Q: What does r2SCAN+U shifted to the HSE06 gap give for Na3CoO4 (space group Fmm2)?
A: The calculated excess of the optical onset over the energy gap is 0.23 eV, the E_onset (direct absorption, α = 10/μm) is 2.59 eV, the direct absorption coefficient at 589 nm is 0.00 per μm and the ideal solar conversion efficiency of a 0.5 micron thick PV cell without phonon-assisted absorption is 12.7 %.

Q: What does r2SCAN shifted to the HSE06 gap give for MgCuP (space group P4/nmm)?
A: The calculated excess of the optical onset over the energy gap is 0.63 eV, the E_onset (direct absorption, α = 10/μm) is 2.07 eV, the direct absorption coefficient at 589 nm is 13 per μm and the ideal solar conversion efficiency of a 0.5 micron thick PV cell without phonon-assisted absorption is 12.0 %.